Formula & Space group & System & Functional & Remark & Result \\
\hline
tetragonal Zn2GeSiP4 & I-4 & neutral P vacancy defect (Vac_P), at the P-rich extreme & DFT-r2SCAN & - & defect formation energy without geometry optimisation 3.33 eV; ΔM_net 1 Bohr magnetons \\
CaNi2As2 & I4/mmm & neutral As vacancy, As-rich & DFT-r2SCAN & - & defect formation energy without geometry optimisation 2.72 eV; ΔM_net 0.0 Bohr magnetons \\
LaRh3Si2 & Imma & neutral Rh vacancy, site 4c at 0.25 0.25 0.25, Rh-rich & DFT-r2SCAN & - & defect formation energy without geometry optimisation 2.57 eV; ΔM_net 0.0 Bohr magnetons \\
paramelaconite (Cu4O3) & - & neutral Cu vacancy defect (Vac_Cu), Wyckoff 8d, x = 0, y = 0, z = 0.5, copper-rich growth & DFT-r2SCAN & - & defect formation energy without geometry optimisation 1.21 eV \\
orthorhombic Zn3MoN4 & Pmn2_1 & neutral Zn vacancy defect (Vac_Zn), 2a site (0, 0.17, 0), Zn-rich conditions & DFT-r2SCAN & - & defect formation energy without geometry optimisation 5.55 eV \\
tetragonal Ca2CuFeO3S & P4/nmm & neutral Fe vacancy defect (Vac_Fe), at the Fe-rich extreme & DFT-r2SCAN & - & defect formation energy without geometry optimisation 6.42 eV \\
cubic AuSnTe & P2_13 & neutral Au vacancy defect (Vac_Au), at the Au-rich extreme & r2SCAN+rVV10 & - & defect formation energy without geometry optimisation 1.18 eV \\
Hf3SiO8 & I-42m & neutral O vacancy, site 8i at 0.2 0.2 0.42, O-rich & DFT-r2SCAN & - & defect formation energy without geometry optimisation 6.64 eV; ΔM_net 0.0 Bohr magnetons \\
Sr2Pd2In & C2/c & neutral Pd vacancy, Pd-rich & DFT-r2SCAN & - & defect formation energy without geometry optimisation 1.65 eV; ΔM_net 0.0 Bohr magnetons \\
orthorhombic HfNiSi & Pnma & neutral Ni vacancy defect (Vac_Ni), at the Ni-rich extreme & DFT-r2SCAN & - & defect formation energy without geometry optimisation 2.50 eV; ΔM_net 0.0 Bohr magnetons \\
orthorhombic Ca2Ag7 & Cmcm & neutral Ag vacancy defect (Vac_Ag), at (0.25, 0.92, 0.25), Wyckoff 8g, in the Ag-rich regime & DFT-r2SCAN & - & defect formation energy without geometry optimisation 0.86 eV; ΔM_net 0.0 Bohr magnetons \\
marcasite-type RuSb2 & - & neutral Ru vacancy defect (Vac_Ru), at the Ru-rich extreme & DFT-r2SCAN & - & defect formation energy without geometry optimisation 2.44 eV; ΔM_net 0.0 Bohr magnetons \\
orthorhombic WO3 & Pbcm & neutral O vacancy defect (Vac_O), Wyckoff position 4d at (0.5, 0.74, 0.25), in the O-rich limit & DFT-r2SCAN & - & defect formation energy without geometry optimisation 5.79 eV \\
GaSb & - & neutral Sb vacancy defect (Vac_Sb), at the Sb-rich extreme & r2SCAN+rVV10 & ends as Ga on Sb's site beside a vacancy of Ga & defect formation energy without geometry optimisation 3.73 eV \\
orthorhombic ZnV2O6 & Pbcn & neutral vanadium vacancy defect (Va_V), at the V-rich extreme & DFT-r2SCAN & - & defect formation energy without geometry optimisation 16.61 eV; ΔM_net 1 Bohr magnetons \\
rhombohedral Gd6MoO12 & R-3 & neutral Mo vacancy defect (Vac_Mo), at the Mo-rich extreme & DFT-r2SCAN & - & defect formation energy without geometry optimisation 18.26 eV; ΔM_net 2 Bohr magnetons \\